Computed values

With DFT-r2SCAN, we obtain for an yttrium-for-hafnium substitution paired with a magnesium-for-hafnium substitution (Y$_\text{Hf}$–Mg$_\text{Hf}$) in ferroelectric orthorhombic HfO$_2$ an E$_{bind}$ for (Mg$_\text{Hf}$–Y$_\text{Hf}$)$^{3-}$ from Mg$_\text{Hf}^{2-}$ + Y$_\text{Hf}^{-}$ (positive if bound) of -0.25 eV.